Simulation summary

formula & space group & method & magnetic moment [μB per atom] \\
\hline
Rb$_{2}$PuBr$_{6}$ & Fm$\bar{3}$m & r²SCAN+U & 0.0 \\
Ba$_{2}$MgIn$_{3}$ & Cm & r²SCAN+rVV10 & 0.0 \\
Ni3In2Bi5 & P2/m & r²SCAN+rVV10 & 0.0 \\
Sc$_{6}$MnIn$_{2}$ & P$\bar{6}$2m & r2SCAN meta-GGA & 0.0 \\
KAg$_{2}$VBr$_{6}$ & P1 & r²SCAN+U+rVV10 & 0.2 \\
NaEuW$_{2}$O$_{8}$ & I$\bar{4}$ & r2SCAN meta-GGA & 0.5 \\
Zr$_{2}$FeCoNi$_{2}$GaAl & Pmm2 & r2SCAN meta-GGA & 0.4 \\
Y$_{6}$NpO$_{12}$ & R$\bar{3}$ & r²SCAN+U & 0.1 \\
BaLa$_{2}$Sb$_{2}$ & P4/mbm & r²SCAN+rVV10 & 0.0 \\
LuPd$_{2}$Si & Pnma & r2SCAN meta-GGA & 0.0 \\
Nb$_{3}$AlC$_{2}$ & P6$_{3}$/mmc & r2SCAN meta-GGA & 0.0 \\
Ta$_{2}$MoSi & P4$_{2}$/nbc & r2SCAN meta-GGA & 0.0 \\